| formula | space group | case | method | remark | result |
|---|---|---|---|---|---|
| C7H13IO5 | C2 | - | DFT-HSE06 | - | calculated energy gap 4.90 eV |
| CaMoO4(001)/FeS2(100) | - | - | r2SCAN+rVV10 with HSE06 band edges | - | valence-band offset (CaMoO4 minus FeS2) -2.38 eV; conduction-band offset (CaMoO4 minus FeS2) 0.200 eV |
| SrLaScO4 | I4mm | - | DFT-HSE06 | - | calculated min. direct gap 4.87 eV; calculated energy gap including spin-orbit interaction 4.83 eV |
| amorphous Hf0.59La0.32Sr0.09O1.065N0.457 | - | - | r2SCAN+rVV10 | a learned potential made the glass | ion-clamped dielectric constant 4.92; static dielectric constant ε_0 22.5 |
| SrGa2O(BO3)2 | R32 | electron carriers | HSE06 with spin–orbit coupling | - | (S²σ/τ)_max at T = 300 K 3.1 ×10¹⁰ W/(m K² s); (S²σ/τ)_max at T = 600 K 8.6 ×10¹⁰ W/(m K² s); (S²σ/τ)_max at T = 900 K 15 ×10¹⁰ W/(m K² s) |
| Ga2SeS2 | Cc | - | DFT-r2SCAN | - | elastic constant C44 28.3 GPa; elastic constant C55 25.3 GPa; elastic constant C66 20.3 GPa; elastic constant C15 -3.0 GPa; elastic constant C25 -1.2 GPa; elastic constant C35 -4.4 GPa |
| delafossite PrCuO2 | - | - | r2SCAN+rVV10 | - | mass density 5.60 g/cm3; decomposition energy (negative if stable) 71 meV atom⁻¹ |
| TaMo2O8 | Cm | - | r2SCAN+U | - | antiferromagnetic-to-paramagnetic transition temperature 24 K; molecular-field ordering temperature 51 K; Curie–Weiss temperature -51 K; magnon band width 27 meV; maximum spin-wave velocity 19 km s⁻¹; smallest spin wave velocity 1.3 km s⁻¹ |
| Al2CS | I-42d | S on Al's site, in the growth that favours it most | r2SCAN with HSE06 band edges | - | formation energy at the VBM for charge state +3 3.69 eV; formation energy at the VBM for charge state +2 3.71 eV; formation energy at the VBM for charge state +1 4.10 eV; formation energy at the VBM for charge state 0 5.24 eV; formation energy at the VBM for charge state -1 7.16 eV |
| BaAuGa2Si | Imm2 | - | DFT-r2SCAN | - | Re ε_r at 633 nm wavelength 2.5; ε″(633 nm) 24 |
| cubic In2O3 | - | Sn substitutional on In | DFT-HSE06 | - | total magnetic moment in charge state +1 0 μ_B |
| GaAlPAs | Pmm2 | +0.75% biaxial strain in the (100) plane | GFN1-xTB (tight binding) | - | atomic volume 22.4 Å3/atom |
| Ca5Se4Te | Immm | - | PET-OMat-S+D3(BJ) (machine-learned potential) | - | bulk modulus B_0 49 GPa |
| Mg4Mn4Si3Ge | I4mm | +1% [110] uniaxial strain | DFT-r2SCAN | not the ground state; doubtful: the cells may be in different spin or electronic states, so their differences needn't come from the stated change | atomic volume 16.5 Å3/atom |
| MnZr(AsO4)2 | I-4m2 | - | DFT-HSE06 | - | calculated min. direct gap 4.30 eV |
| Cd2Hg2STe3 | Pmm2 | Se substituting for Te (site 1 of 3), 1 in 12 | DFT-PBEsol | - | substitution energy E_sub -0.23 eV |
| Bi3RhO7 | C2221 | - | DFT-r2SCAN | - | nearest-neighbour bond length d(Rh–O) 1.98 Å; nearest-neighbour bond length d(Bi–O) 2.23 Å |
| YAlF6 | Fm-3m | Zr on Y's site, in the growth that favours it most | r2SCAN with HSE06 band edges | - | formation energy (E_F = E_g/2) -1.68 eV |
| CsLiTl2Br8 | R32 | - | r2SCAN+rVV10 | - | atomic volume 33.9 Å3/atom |
| foordite SnNb2O6 | - | gap: HSE06, wavelength: 589, thickness: 500 | an independent-particle absorption spectrum (r2SCAN, shifted to HSE06's gap) | - | calculated blueshift of the optical absorption onset from the electronic band gap 0.13 eV; refractive index n (λ = 589 nm) 2.60; Δn(589 nm) 0.321 |
| Sr2ZnGa7 | P-4m2 | - | DFT-r2SCAN | - | reflectivity (450 nm) 60 %; reflectivity (550 nm) 58 %; reflectivity (633 nm) 59 %; reflectivity (650 nm) 58 % |
| Cs2Ni2US4 | C2/m | - | DFT-r2SCAN | - | DOS spin polarization at E_F -100 % |
| BaSiTe3(1 0 0) surface | P-1 | 22.6 Å thick film | DFT-PBEsol | - | surface IP 4.38 eV |
| rhombohedral LaAlO3 | R-3c | vacancy–vacancy complex (Va_O–Va_La) | DFT-r2SCAN | - | lowest energy found at a separation of 4.56 Å relative to the nearest-neighbor pair (charge state -1) 0.19 eV; lowest energy found at a separation of 4.64 Å relative to the nearest-neighbor pair (charge state -1) 0.21 eV; lowest energy found at a separation of 4.65 Å relative to the nearest-neighbor pair (charge state -1) 0.21 eV |